Compound, Symmetry, Case, Functional, Remark, Result
matlockite-type strontium chloride fluoride, -, chlorine monovacancy, r²SCAN with HSE06 band edges, -, number of unpaired spins in charge state +1 0.00; number of unpaired spins in charge state 0 1; number of unpaired spins in charge state -1 0.00
rhombohedral K₂Zr(BO₃)₂, "R3̄m, no. 166", potassium monovacancy, r²SCAN with HSE06 band edges, further charges may be stable, number of unpaired spins in charge state 0 1; number of unpaired spins in charge state -1 0.00
γ-InSe, R3m, "P on Se's site, site 3a at 0 0 0.28", r²SCAN+rVV10 with HSE06 band edges, -, number of unpaired spins in charge state 0 1; number of unpaired spins in charge state -1 0.00
AgZnVO4, I-4, Zn vacancy, r²SCAN with HSE06 band edges, further charges may be stable, number of unpaired spins in charge state -1 1; number of unpaired spins in charge state -2 0.00
tetragonal ScGeSbO₆, "P4₂nm, no. 102", scandium monovacancy, r²SCAN with HSE06 band edges, -, number of unpaired spins in charge state -2 1; number of unpaired spins in charge state -3 0.00
monoclinic OsSbSe, "P2₁/c, no. 14", phosphorus at the selenium position, r²SCAN with HSE06 band edges, further charges may be stable, number of unpaired spins in charge state 0 1; number of unpaired spins in charge state -1 0.00
monoclinic Pb₂NbO₂(SeO₃)₂Cl, "P2₁, no. 4", sulfur at the chlorine position, r²SCAN with HSE06 band edges, further charges may be stable, number of unpaired spins in charge state +3 2; number of unpaired spins in charge state 0 1; number of unpaired spins in charge state -1 0.00
orthorhombic yttrium molybdate (Y₂Mo₃O₁₂), "Pba2, no. 32", "cobalt at the molybdenum position, crystallographic site 4c, frac. coords. [0.2, 0.51, 0.09]", r²SCAN with HSE06 band edges, further charges may be stable, number of unpaired spins in charge state +1 2; number of unpaired spins in charge state -1 4; number of unpaired spins in charge state -2 5; number of unpaired spins in charge state -3 4
monoclinic Sr₂VN₃ (strontium vanadium nitride), "C2/c, no. 15", silicon at the vanadium position, r²SCAN with HSE06 band edges, further charges may be stable, number of unpaired spins in charge state 0 1; number of unpaired spins in charge state -1 0.00
trigonal barium magnesium tantalum oxide (Ba₃MgTa₂O₉), "P3̄m1, no. 164", "nitrogen at the oxygen position, atomic position 3e: 0.5, 0, 0", r²SCAN with HSE06 band edges, -, number of unpaired spins in charge state +2 1; number of unpaired spins in charge state +1 2; number of unpaired spins in charge state 0 1; number of unpaired spins in charge state -1 0.00
monoclinic SrTeSe₂, "Pm, no. 6", "fluorine at the selenium position, crystallographic site 2c, frac. coords. [0.51, 0.25, 0.14]", r²SCAN+rVV10 with HSE06 band edges, -, number of unpaired spins in charge state +1 0.00; number of unpaired spins in charge state 0 1; number of unpaired spins in charge state -1 0.00
triclinic Nb₂Se₉ (niobium selenide), "P1̄, no. 2", "phosphorus at the selenium position, atomic position 2i: 0.08, 0.84, 0.17", r²SCAN+rVV10 with HSE06 band edges, -, number of unpaired spins in charge state +1 0.00; number of unpaired spins in charge state 0 1; number of unpaired spins in charge state -1 0.00